Calculated properties

Calculations on monoclinic Ag6AsPS8 in Pm, monoclinic with GGA-PBEsol yield a unit-cell volume of 339.0 Å³, a number of formula units Z of 1 and a volume per atom of 21.19 Å³.
Calculations on tetragonal Pb2TeS in P4/mmm, tetragonal with r²SCAN yield a volume of the conventional unit cell of 124.5 Å³ and a number of formula units Z of 1.
With r²SCAN, we obtain for tetragonal intermetallic YPt4Ga2 in P42/mnm, tetragonal a unit cell volume of 239.5 Å³ and a number of formula units Z of 2.
Calculations on orthorhombic Pb2Te2Se in Cmcm, orthorhombic with SevenNet-l3i5 (machine-learned potential) yield a volume of the conventional unit cell of 653.5 Å³ and a number of atoms in the cell of 20.
With r²SCAN, we obtain for orthorhombic ZnMnRhO4 (zinc manganese rhodium oxide) in Imma, orthorhombic a volume of the conventional unit cell (Z = 4) of 303.0 Å³.
With SevenNet-l3i5 (machine-learned potential), we obtain for trigonal GeSiCSn in P3m1, trigonal a conventional cell volume (Z = 1) of 74.06 Å³ and a volume per atom of 18.52 Å³.
With GGA-PBEsol, we obtain for rhombohedral Ga2B2N3As in R3m, rhombohedral a conventional cell volume (hexagonal axes) of 255.1 Å³, a number of atoms in the cell of 24 and a volume per atom of 10.63 Å³.
With r2SCAN+rVV10, we obtain for monoclinic Sc3AsO6 in P21/c, monoclinic a volume of the unit cell (80 atoms) of 975.2 Å³.